Simulation summary

| Compound | Space group | Case | Method | Result |
|---|---|---|---|---|
| Y2Fe2Si2C | C2/m | - | r2SCAN meta-GGA | net magnetic moment 0.00 μB/atom |
| gold zirconium titanium nitride (Au2Zr6Ti3N8) | P6_3/mmc | (0001) surface plane, slab: large | r2SCAN meta-GGA | adsorption energy of F by r2SCAN 0.07 eV |
| manganese iron iridium silicide (MnFeIrSi) | F-43m | - | r2SCAN meta-GGA | sizes of spin moments (with spin-orbit coupling, Mn) 3.33 μB; sizes of spin moments (with spin-orbit coupling, Fe) 1.63 μB |
| Cd5ZnSeS3Te2 | Cm | -3% biaxial strain in the (010) plane | r2SCAN meta-GGA | volume 27.2 Å³/atom |